DFT results

Compound, Space group, Theory, Result
Ni2PtZn, P4/mmm, r²SCAN, conventional cell volume 49.64 Å³; number of formula units Z 1; volume per atom 12.41 Å³
KPt2As2, P4/nmm, r²SCAN, cell volume V (Z = 2) 202.2 Å³
Ni2AlGe3, P-4m2, r²SCAN, unit cell volume (6 atoms) 89.10 Å³; volume per atom 14.85 Å³
Mn3MoSe6, R-3, r²SCAN, volume of the unit cell (hexagonal axes) 622.5 Å³; number of atoms in the cell 30; volume per atom 20.75 Å³
Ta4AuC3, P6_3/mmc, r²SCAN, unit cell volume (16 atoms) 206.9 Å³
SbGaSe2Te, R3m, r²SCAN+D3(BJ), "conventional cell volume (hexagonal axes, 15 atoms) 395.6 Å³; volume per atom 26.37 Å³"
Mg2Cu3ZnO6, Pm, rev-vdW-DF2, volume of the unit cell (12 atoms) 120.2 Å³
Mg2SSe, I-42d, PBEsol, cell volume V 388.2 Å³; number of formula units Z 4
BaGa2Si2O8, C2/c, HSE06, conventional cell volume 1546 Å³; number of formula units Z 8; volume per atom 14.87 Å³
GeSe2, P3121, LDA, cell volume (Z = 3) 225.9 Å³
Ir10Cu4Au16Be10Al5, I4/m, r²SCAN, unit cell volume 1226 Å³; number of atoms in the cell 90; volume per atom 13.62 Å³
hexagonal perovskite Ba5Ta4O15, -, r²SCAN, cell volume V 347.8 Å³; number of formula units Z 1
HgSnBi2, Pmmn, r²SCAN+rVV10, unit cell volume 233.4 Å³; number of formula units Z 2; volume per atom 29.18 Å³
Sn8Ge3C5, Pm, PBEsol, unit cell volume 296.5 Å³; number of atoms in the cell 16; volume per atom 18.53 Å³
HfNb2WSi2, Fmm2, r²SCAN, unit cell volume (Z = 4) 390.4 Å³
hexagonal ReB2, P63/mmc, r²SCAN, unit cell volume 54.45 Å³; number of atoms in the cell 6
LaCoGe3, I4mm, AM05, unit-cell volume 180.3 Å³; number of atoms in the cell 10
HfSn2S6, R-3, PET-OMat-S+D3(BJ) (machine-learned potential), "volume of the unit cell (hexagonal axes, Z = 3) 603.8 Å³; volume per atom 22.36 Å³"
Rb4Li2BiSb, Pmma, HSE06+D3, unit cell volume 564.5 Å³; number of atoms in the cell 16
(NH4)2MoCl6, C2/m, r²SCAN+U+rVV10, unit cell volume (Z = 2) 476.0 Å³
RaCaScSbO6, F-43m, LAK, unit-cell volume 556.0 Å³; number of atoms in the cell 40
CaLaRuNi, Amm2, r²SCAN, conventional cell volume (Z = 2) 186.7 Å³
diindium pentatelluride, I4/m, r²SCAN, volume of the conventional unit cell (14 atoms) 505.5 Å³
CaMgAu2, R-3m, PBEsol, cell volume (hexagonal axes) 254.8 Å³; number of formula units Z 3; volume per atom 21.23 Å³